Task: estimate the DFT (r2SCAN) result for ScRbC2S4O2 (P-1, No. 2).
Answer: unit-cell volume (Z = 1) 203.0 Å³

Q: What does r²SCAN+U give for ZnV3O(PO4)3 (P21)?
A: The volume of the unit cell (Z = 2) is 481.6 Å³ and the volume per atom is 12.04 Å³.

Q: What does r²SCAN+rVV10 give for Ca2HgSb (Amm2)?
A: The volume of the unit cell (Z = 2) is 230.3 Å³ and the volume per atom is 28.79 Å³.

Q: What does hybrid DFT (HSE06) give for Zn6S3Se2Te (R3m, No. 160)?
A: The cell volume V (hexagonal axes, Z = 3) is 807.9 Å³.

Task: estimate the DFT (r2SCAN) result for Hg2STe (P-4m2, No. 115).
Answer: cell volume V 122.3 Å³ and number of formula units Z 1

Task: estimate the DFT (PBEsol) result for In4CuCo2Ti4 (P2/m, No. 10).
Answer: volume of the conventional unit cell 183.3 Å³ and number of atoms in the cell 11

Q: What does DFT (r2SCAN) give for TiZn2Ag4GeS8 (C2, No. 5)?
A: The volume of the conventional unit cell (32 atoms) is 691.1 Å³ and the volume per atom is 21.60 Å³.

Q: What does hybrid DFT (HSE06) give for Li2MgSiSe4 (I-42m, No. 121)?
A: The cell volume is 374.7 Å³, the number of atoms in the cell is 16 and the volume per atom is 23.42 Å³.

Task: estimate the r²SCAN+rVV10 result for BeZrSi (P63/mmc, No. 194).
Answer: unit cell volume (6 atoms) 86.70 Å³ and volume per atom 14.45 Å³

Task: estimate the DFT (r2SCAN) result for Pd4Co4Si3Ge (I4mm).
Answer: unit cell volume 306.2 Å³ and number of formula units Z 2

Q: What does DFT (PBEsol) give for TmPtP (P-6m2)?
A: The volume of the conventional unit cell (3 atoms) is 55.86 Å³ and the volume per atom is 18.62 Å³.

Q: What does hybrid DFT (HSE06) give for GaAl3Rh6Fe2 (I4mm, No. 107)?
A: The conventional cell volume is 318.9 Å³ and the number of formula units Z is 2.